First-principles data

When WMo5N3 (space group P3m1, #156) is calculated with DFT (r2SCAN), the volume of the conventional unit cell is 107.7 Å³ and the number of atoms in the cell is 9. When TiMoGe4 (space group Cmmm, #65) is calculated with DFT (LDA), the volume of the conventional unit cell (Z = 2) is 179.9 Å³. When CdAs2O6 (space group P-31m) is calculated with DFT (LDA), the volume of the conventional unit cell (9 atoms) is 96.42 Å³ and the volume per atom is 10.71 Å³. When ordered Hf0.75Zr0.25O2 (space group P-1, #2) is calculated with DFT (r2SCAN), the volume of the conventional unit cell is 277.7 Å³ and the number of atoms in the cell is 24. When CSi7 (space group Pmm2, #25) is calculated with DFT (PBEsol), the volume of the conventional unit cell is 137.0 Å³ and the number of formula units Z is 1. When HfMo2VO8 (space group C222, #21) is calculated with PET-OMat-S (machine-learned potential) (remark: not the ground state), the volume of the conventional unit cell (24 atoms) is 313.6 Å³ and the volume per atom is 13.07 Å³. When Au3Pd3In2Sn (space group P3m1) is calculated with DFT (PBE), the volume of the conventional unit cell (Z = 1) is 175.2 Å³. When Ba3SrAu2O (space group C2/m, #12) is calculated with DFT (PBEsol), the volume of the conventional unit cell (14 atoms) is 429.0 Å³ and the volume per atom is 30.64 Å³. When ordered Hf0.5Ti0.5CrN2 (space group P2/m, #10) is calculated with MACE-MPA-0 (machine-learned potential), the volume of the conventional unit cell (8 atoms) is 76.53 Å³ and the volume per atom is 9.566 Å³. When PbCaHf2O6 (space group P4/mmm) is calculated with DFT (LDA), the volume of the conventional unit cell (Z = 1) is 133.7 Å³. We ran DFT (r2SCAN) on TiMnPt2 (space group P4/mmm, #123) and found that its volume of the conventional unit cell (4 atoms) is 59.24 Å³. We ran DFT (r2SCAN) on La2Cu2Cl (space group P-6m2, #187) and found that its volume of the conventional unit cell is 125.2 Å³ and its number of atoms in the cell is 5.